First-principles data

DFT-r2SCAN gives triclinic Gd3Lu5O12 (gadolinium lutetium oxide) in P1 an electron density-of-states effective mass of 0.41 m₀, a conduction band effective density of states N_c at 300 K of 6.6e+18 per cm³, an energy of the next same-spin conduction band above the lowest conduction band of 0.65 eV, an absolute energy difference between the majority- and minority-spin conduction band edges of 0.02 eV, an effective hole mass of 4.9 m₀ and a hole DOS effective mass of 3.4 m₀.
DFT-r2SCAN gives tetragonal DyRh2Si2 (dysprosium rhodium silicide) in I4/mmm an electron-phonon resistivity at 300 K of 18.0 μΩ cm.
DFT-r2SCAN gives Sc3CuN in Imma a Sc-3d N(E_F) per eV per Sc atom of 0.93, a Cu-3d N(E_F) per eV per Cu atom of 0.084 and a N-2p N(E_F) per eV per N atom of 0.041.
r2SCAN+rVV10 predicts that orthorhombic MoP2 (molybdenum phosphide) in Cmc2_1 has an enthalpy of formation of -0.58 eV/atom.
DFT-r2SCAN predicts that tetragonal Ba2Mn3As2O2 in I4/mmm has a Ba RMS displacement per axis at 0 K of 0.037 Å, a Mn RMS displacement per axis at 0 K of 0.046 Å, an As RMS displacement per axis at 0 K of 0.042 Å and an O RMS displacement per axis at 0 K of 0.064 Å.
DFT-r2SCAN gives orthorhombic NiCuZn intermetallic in Imm2 a colour parameter L* of 82, a color coordinate a* of 1, a yellowness (b*) of 6 and a C*_ab of 6.
DFT-r2SCAN gives Ca2Rh5InGe2 in P4/mbm an average QTAIM charge of Ca of 1.37 e, an average QTAIM charge of Rh of -0.70 e, an average QTAIM charge of In of 0.44 e and an average QTAIM charge of Ge of 0.17 e.
DFT-r2SCAN predicts that orthorhombic CrFeP (chromium iron phosphide) in Pnma has a gravimetric heat capacity (T = 300 K) of 0.460 J/g·K.
r2SCAN with HSE06 band edges predicts that Co incorporated on the Ge sublattice in tetragonal GeS2 in I-42d (under the most favorable growth conditions for the defect) has a formation energy with the Fermi level at midgap of 1.27 eV.
r2SCAN shifted to the HSE06 gap gives Tl3ThF7 in Cmcm a n_a(589 nm) of 1.91, an index of refraction along b at a wavelength of 589 nm of 1.92 and a n (E ∥ c, λ = 589 nm) of 1.96.
DFT-r2SCAN gives tetragonal WCrAsO in P4/nmm a Cr-site μ_spin magnitude (incl. SOC) of 2.66 μ_B.
DFT-r2SCAN predicts that orthorhombic Sc6Pd5Ga intermetallic in Cmmm has a ρλ product along the least favorable axis of 12.6 ×10⁻¹⁶ Ω m².